When 4H diamond (C) (P63/mmc) is calculated with CHGNet 0.3.0 (machine-learned potential), the unit cell volume (8 atoms) is 45.70 Å³.
We ran r2SCAN on Fe6GaAl5 (Cmmm) and found that its unit cell volume (Z = 2) is 306.7 Å³.